{"compound": "monoclinic Sr2B2O5(001)/tetragonal CuGaS2(110), coincidence cell 2", "method": "r2SCAN+rVV10 with HSE06 band edges", "valence offset (film less substrate) [eV]": -2.55, "conduction offset (film less substrate) [eV]": 1.43}
{"compound": "C2/m Ga2O3(100) on P42/mnm SnO2(101)", "method": "r2SCAN+rVV10 with dielectric-dependent hybrid r2SCAN band edges", "remark": "this method missed its lab check", "valence offset (film less substrate) [eV]": -0.06}
{"compound": "tetragonal CdSnP2(100)/tetragonal CdGeAs2(100), coincidence cell 3", "method": "HSE06", "remark": "not checked against measurements", "valence offset (film less substrate) [eV]": -0.45, "conduction offset (film less substrate) [eV]": 0.30}
{"compound": "wolframite InNbO4(010)/orthorhombic MgTi2O5(110)", "method": "r2SCAN+rVV10 with HSE06 band edges", "valence offset (film less substrate) [eV]": -0.502, "conduction offset (film less substrate) [eV]": -0.0835}
{"compound": "hexagonal MoTe2(0001)/palmierite-type Ba3P2O8(0001)", "method": "r2SCAN+rVV10 with HSE06 band edges", "valence offset (film less substrate) [eV]": 0.452, "conduction offset (film less substrate) [eV]": -5.40}
{"compound": "hexagonal Li3P(0001)/HfO2(010) [Pbca]", "method": "r2SCAN+rVV10 with HSE06 band edges", "valence offset (film less substrate) [eV]": 3.80, "conduction offset (film less substrate) [eV]": -0.923}
{"compound": "tetragonal Rb2CaH4(001)/cubic KCl(100)", "method": "r2SCAN+rVV10 with HSE06 band edges", "valence offset (film less substrate) [eV]": 1.79, "conduction offset (film less substrate) [eV]": -0.377}
{"compound": "cubic ZrO2(110)/zinc-blende ZnTe(110)", "method": "r2SCAN+rVV10 with HSE06 band edges", "valence offset (film less substrate) [eV]": -2.77, "conduction offset (film less substrate) [eV]": 0.19}
{"compound": "Fm-3m HgF2(100) on F-43m BN(100)", "method": "r2SCAN+rVV10 with HSE06 band edges", "valence offset (film less substrate) [eV]": -0.121, "conduction offset (film less substrate) [eV]": -3.43}
{"compound": "ferroelectric orthorhombic HfO2(100)/cubic SrO(100)", "method": "r2SCAN+rVV10 with HSE06 band edges", "valence offset (film less substrate) [eV]": -1.09, "conduction offset (film less substrate) [eV]": 0.172}
{"compound": "rhombohedral RbLaO2(10-14)/tetragonal CuAlS2(110)", "method": "r2SCAN+rVV10 with HSE06 band edges", "valence offset (film less substrate) [eV]": -0.99, "conduction offset (film less substrate) [eV]": 0.62}
{"compound": "spinel MgIn2S4(100)/cubic ZnS(100)", "method": "r2SCAN+rVV10 with HSE06 band edges", "valence offset (film less substrate) [eV]": -0.0949, "conduction offset (film less substrate) [eV]": -0.772}
{"compound": "cubic PbS(100)/tetragonal SnO2(100)", "method": "r2SCAN+rVV10 with HSE06 band edges", "valence offset (film less substrate) [eV]": 3.76}
{"compound": "tetragonal Ga2AsP(001) [zincblende (100)]/cubic CuCl(100), coincidence cell 2", "method": "HSE06", "remark": "not checked against measurements", "valence offset (film less substrate) [eV]": -0.14, "conduction offset (film less substrate) [eV]": -0.73}
{"compound": "cubic ZnSe(110)/monoclinic HfS3(001)", "method": "r2SCAN+rVV10 with HSE06 band edges", "valence offset (film less substrate) [eV]": 0.48, "conduction offset (film less substrate) [eV]": 0.89}
{"compound": "monoclinic LaTaO4(100)/cubic Si(100), coincidence cell 3", "method": "r2SCAN+rVV10 with HSE06 band edges", "valence offset (film less substrate) [eV]": -4.18, "conduction offset (film less substrate) [eV]": -0.294}
{"compound": "F-43m ZnS(110) on R-3m NaYS2(10-14)", "method": "r2SCAN+rVV10 with HSE06 band edges", "valence offset (film less substrate) [eV]": 0.54, "conduction offset (film less substrate) [eV]": 0.76}
{"compound": "orthorhombic GeSe(001)/trigonal Ge2Sb2Te5(0001)", "method": "r2SCAN+rVV10 with HSE06 band edges", "valence offset (film less substrate) [eV]": -0.10, "conduction offset (film less substrate) [eV]": 0.90}
{"compound": "monoclinic SrBi2O4(100)/cubic BaSnO3(110)", "method": "r2SCAN+rVV10 with HSE06 band edges", "valence offset (film less substrate) [eV]": 1.78, "conduction offset (film less substrate) [eV]": 2.73}
{"compound": "rhombohedral Ba3As2O8(0001)/trigonal Pd3P2S8(0001)", "method": "r2SCAN+rVV10 with HSE06 band edges", "valence offset (film less substrate) [eV]": 0.75, "conduction offset (film less substrate) [eV]": 4.49}
{"compound": "Fm-3m Na2O(110) on P-43m Cu3TaS4(110)", "method": "r2SCAN+rVV10 with HSE06 band edges", "valence offset (film less substrate) [eV]": -0.411, "conduction offset (film less substrate) [eV]": 0.334}
{"compound": "cubic ZnSe(110)/antifluorite Na2Te(110)", "method": "r2SCAN+rVV10 with HSE06 band edges", "valence offset (film less substrate) [eV]": 0.0809, "conduction offset (film less substrate) [eV]": -0.297}
{"compound": "cubic RbF(100)/monoclinic Al2O3(100)", "method": "r2SCAN+rVV10 with HSE06 band edges", "valence offset (film less substrate) [eV]": -2.26, "conduction offset (film less substrate) [eV]": -1.16}
{"compound": "hexagonal PbI2(0001) [4H polytype]/cubic GaP(111)B", "method": "r2SCAN+rVV10 with HSE06 band edges", "valence offset (film less substrate) [eV]": -2.11}